ordered In0.5Al0.5Sb in P3m1
functional: r2SCAN+rVV10
conventional cell volume: 127.7 Å³
number of atoms in the cell: 4
volume per atom: 31.92 Å³